First-principles data

Q: What does r2SCAN meta-GGA give for CaCu4As2 (space group P42/mnm, #136)?
A: The energy of formation is -0.4 eV per atom.

Q: What does DFT (PBEsol) give for Mg2Pb3 (space group R-3m, #166) ([0001]–[11-20] shear strain: +3.6%) (remark: without LO-TO splitting)?
A: The top optical phonon is 203 cm⁻¹.

Task: estimate the r2SCAN meta-GGA result for Ta2Nb5V (space group I4/mmm, #139).
Answer: states at Fermi level with spin-orbit coupling 1.25 per eV per atom and cohesive energy with spin-orbit coupling 6.41 eV/atom

Task: estimate the r2SCAN+rVV10 result for Sn(BF4)I (space group C2/m, #12).
Answer: electrons per atom (filled shells, Sn 5s) 1.9, band centre from the valence band top (filled shells, Sn 5s) -4.35 eV, electrons per atom (filled shells, Sn 5p) 1.2, band centre from the valence band top (filled shells, Sn 5p) -2.99 eV, electrons per atom (filled shells, B 2p) 0.8 and band centre from the valence band top (filled shells, B 2p) -7.01 eV